Simulation summary

- Be2Si2P3Bi (C2): N12 lowest zone-center optical phonon frequency (negative if imaginary) 116.0 cm⁻¹
- U3Sb4 (I-43d): r2SCAN+rVV10 volume-normalized absorption cross section of a small nanosphere in water (400–700 nm) 13 μm²/μm³, volume-normalized absorption cross section of a small nanosphere in water (700–1350 nm) 4.8 μm²/μm³
- amorphous Nb68La32 oxide: r2SCAN+rVV10 (remark: a learned potential made the glass) phonon heat capacity C$_{v}$(100 K) in the harmonic approximation 0.191 J/(g K), phonon heat capacity C$_{v}$(150 K) in the harmonic approximation 0.277 J/(g K), phonon heat capacity C$_{v}$(200 K) in the harmonic approximation 0.342 J/(g K), phonon heat capacity C$_{v}$(250 K) in the harmonic approximation 0.389 J/(g K), phonon heat capacity C$_{v}$(300 K) in the harmonic approximation 0.425 J/(g K), phonon heat capacity C$_{v}$(400 K) in the harmonic approximation 0.471 J/(g K)
- Ti2RuO6 (Pmn21): r²SCAN computed energy band gap 0.00 eV
- amorphous Hf2Si2O5N2, Cl on O's site, mean over sites: HSE06 (remark: this method failed its lab check in oxides; a learned potential made the glass; the carrier often lies away from the defect) (+/0) CTL above the VBM 3.44 eV, (+/0) CTL below the CBM 0.94 eV, (0/−) CTL above the VBM 3.01 eV, (0/−) CTL below the CBM 1.37 eV, (+/−) CTL above the VBM 3.23 eV, (+/−) CTL below the CBM 1.16 eV
- Sc2GeTe (P63/mmc): r²SCAN R at λ = 450 nm 41 %, R at λ = 550 nm 38 %, R at λ = 633 nm 43 %, R at λ = 650 nm 43 %
- GdSeS (P2$_{1}$/c, no. 14): r²SCAN formation energy from the elements -1.90 eV per atom
- hexagonal Ru(10$\bar{1}$0) deposited on orthorhombic MgB$_{4}$(001): r2SCAN+rVV10 (remark: this method failed a lab check: work of separation) work of separation W$_{sep}$ 5.72 J/m²